formula  space group  method  remark  total magnetic moment [μB per formula unit]
Sr2CeTaO6  C2/m  r2SCAN+U  the magnetic order is undecided  1.0
BeMn(OH)4  P21  PBE  -  0.00